Ti6CP2 (#12) was studied in r2SCAN meta-GGA, where its titanium 3d density of states at the Fermi energy per eV per titanium atom equals 0.95, its carbon 2p density of states at the Fermi energy per eV per carbon atom equals 0.073 and its phosphorus 3p density of states at the Fermi energy per eV per phosphorus atom equals 0.048.

Within r2SCAN meta-GGA, MnRh4Ir (#65) is found to have a manganese 3d density of states at the Fermi energy per eV per manganese atom of 0.47, a rhodium 4d density of states at the Fermi energy per eV per rhodium atom of 0.99 and an iridium 5d density of states at the Fermi energy per eV per iridium atom of 0.85.

Within r2SCAN meta-GGA, PaPt5 (#216) is found to have a protactinium 6d density of states at the Fermi energy per eV per protactinium atom of 0.15, a protactinium 5f density of states at the Fermi energy per eV per protactinium atom of 0.56 and a platinum 5d density of states at the Fermi energy per eV per platinum atom of 0.26.

Within r²SCAN+rVV10, Ag2MnV2Te6 (#12) is found to have a silver 4d density of states at the Fermi energy per eV per silver atom of 0.044, a manganese 3d density of states at the Fermi energy per eV per manganese atom of 0.17, a vanadium 3d density of states at the Fermi energy per eV per vanadium atom of 0.68, a tellurium 5s density of states at the Fermi energy per eV per tellurium atom of 0.007 and a tellurium 5p density of states at the Fermi energy per eV per tellurium atom of 0.29.